Within PBEsol, MnNi5Ga6 (space group Immm, #71) (remark: not the ground state) is found to have a net magnetic moment per formula unit of 1.80 μB.
Within PBEsol, Al5Co3 (space group Im-3m, #229) (remark: another spin order may be lower) is found to have a net magnetic moment per formula unit of 0.56 μB.
Within r2SCAN+D4, Ge(NH3)Br2 (space group P2_1/m, #11) is found to have a net magnetic moment per formula unit of 0.00 μB.
Within r2SCAN, Y2ZnGa2O7 (space group P63mc) is found to have a net magnetic moment per formula unit of 0.00 μB.
Ba2ScO3F (space group I4mm, #107) was studied in r2SCAN, where its net magnetic moment per formula unit equals 0.00 μB.
Ca3Cu2O4Br2 (space group I4/mmm, #139) was studied in r2SCAN+rVV10, where its net magnetic moment per formula unit equals 0.00 μB.
Within OFR2, rhombohedral titanous fluoride (space group R-3c, #167) (remark: in its own antiferromagnetic order) is found to have a net magnetic moment per formula unit of 0.00 μB.
Within r2SCAN+rVV10, rock-salt neptunium monoarsenide is found to have a net magnetic moment per formula unit of 3.9 μB.